Simulation summary

When Cr2AsN [Pmmn] is calculated with r²SCAN, the plasma frequency is 1.14 eV, the rms Fermi velocity is 2.02 ×10⁵ m/s, the resistivity times mean free path is 92.2 ×10⁻¹⁶ Ω m², the lowest plasma frequency is 1.10 eV, the highest plasma frequency is 1.22 eV and the resistivity times mean free path along best axis is 83.4 ×10⁻¹⁶ Ω m².
When Cu4SrP2 [P42/mnm] is calculated with r²SCAN, the plasma frequency is 3.04 eV, the rms Fermi velocity is 5.37 ×10⁵ m/s, the resistivity times mean free path is 30.9 ×10⁻¹⁶ Ω m², the lowest plasma frequency is 2.53 eV, the highest plasma frequency is 3.87 eV and the resistivity times mean free path along best axis is 19.1 ×10⁻¹⁶ Ω m².